Cu5 O13 Tl1 V3 [P-1, #2] was studied in r²SCAN+U, where its maximum spin moment within an atomic sphere equals 0.72 μB.
the junction between GaAs$_{1-x}$Sb$_x$ (x = 0.375) and In$_x$Ga$_{1-x}$As (x = 0.5625) on a (001) InP substrate was studied in HSE06 + SOC, where its conduction band discontinuity ΔE$_c$ (positive if higher in In$_{0.5625}$Ga$_{0.4375}$As) equals -0.377 eV, its valence band discontinuity ΔE$_v$ (positive if higher in GaAs$_{0.625}$Sb$_{0.375}$) equals 0.341 eV, its calculated bandgap of GaAs$_{0.625}$Sb$_{0.375}$ equals 0.637 eV and its calculated bandgap of In$_{0.5625}$Ga$_{0.4375}$As equals 0.601 eV.
Cr1 H6 Mg1 [R-3, #148] was studied in RPA@PBEsol (remark: doubtful: it includes the strain energy of another functional's geometry), where its E$_{form}$ equals 0.36 eV/atom.
C1 S4 Sc8 Se3 [R-3m, #166] was studied in r2SCAN meta-GGA, where its energy width ΔE of the hyperbolic window equals 0.00 eV and its mean interband ε″ (800–2500 nm) equals 19.
Within r2SCAN meta-GGA, H1 I1 Na2 [P4/nmm, #129] is found to have an electron eff. mass (ab plane) of 0.51 m_e and an electron m* (∥ c) of 0.53 m_e.
V4Mn3Rh [P4/mmm] was studied in r2SCAN meta-GGA, where its wavelength of the dip in R(λ) equals 430 nm and its reflectivity at the bottom of the spectral dip equals 50 %.
Within DFT (PBEsol), Be1 K2 O2 [I4/mmm, #139] is found to have a volume of 17.8 A^3/atom.
Within r²SCAN+rVV10, C$_{24}$H$_{32}$Br$_2$N$_4$O$_6$ [P-1, #2] is found to have a hole mass m$_h$ at 9 degrees from [110] of 3.9 m_e and a hole mass m$_h$ at 18 degrees from [1−10] of 4.2 m_e.
Within r²SCAN+rVV10, Cs$_2$(C$_6$HO$_4$Cl$_2$)$_2$(C$_6$H$_2$O$_4$Cl$_2$)·6H$_2$O [P-1, #2] is found to have a hole mass m$_h$ at 11 degrees from [111] of 2.0 m_e and a hole mass m$_h$ at 11 degrees from [11−1] of 5.3 m_e.
Within HISS, beta-aluminum titanate is found to have a volume of 10.0 A^3/atom.
Within r²SCAN+U, CsFe(SO4)2 [P-3m1] is found to have a distance to the convex hull of 28 meV/atom and a crystallographic density D$_x$ of 3.22 g/cm^3.
A zirconium substitutional on samarium (Zr$_\text{Sm}$) in Ba1 O5 Pt1 Sm2 [P4/mbm, #127] was studied in r²SCAN with HSE06 band edges, where its photoluminescence linewidth at 300 K for recombination of a valence-band hole with the defect in charge state 0 equals 0.71 eV.
Pu1 Sc2 Te6 Tl3 [C2/m, #12] was studied in r²SCAN+rVV10, where its distance to the convex hull equals 4 meV/atom, its cohesive energy equals 3.91 eV/atom, its crystallographic density D$_x$ equals 7.28 g/cm^3 and its formation enthalpy with spin-orbit coupling equals -1.018 eV/atom.
Within HSE06 + SOC, holes in Ba6AsP3 [R3] is found to have a Seebeck coefficient at 300 K and a carrier concentration of 1e+18 cm⁻³ of 693 μV K⁻¹, a Seebeck coefficient at 300 K and a carrier concentration of 1e+19 cm⁻³ of 494 μV K⁻¹, a Seebeck coefficient at 300 K and a carrier concentration of 1e+20 cm⁻³ of 298 μV K⁻¹ and a Seebeck coefficient at 300 K and a carrier concentration of 1e+21 cm⁻³ of 111 μV K⁻¹.
B2 Nd1 Ru2 [Fddd, #70] was studied in r2SCAN meta-GGA, where its resistivity–mean free path product along the worst axis equals 33.8 ×10⁻¹⁶ Ω m².
La7PdCl12 [P-1] was studied in r²SCAN+rVV10, where its calculated band gap E$_g$ equals 0.30 eV.